Simulation summary

Co8Al in I4/mmm by DFT-r2SCAN → hull distance 50 meV atom⁻¹, cohesive energy 4.67 eV per atom, density of states at the Fermi level 0.57 per eV per atom, γ_bare 12.15 mJ/(mol K²), calculated density 8.30 g/cm^3